Calculated properties

At the r²SCAN + SOC level, CB electrons in Al1 Ga1 Se3 [No. 9] shows a S (900 K, doping 1e+18 cm⁻³) of -601 uV/K, a S (900 K, doping 1e+19 cm⁻³) of -404 uV/K, a S (900 K, doping 1e+20 cm⁻³) of -217 uV/K and a S (900 K, doping 1e+21 cm⁻³) of -76 uV/K.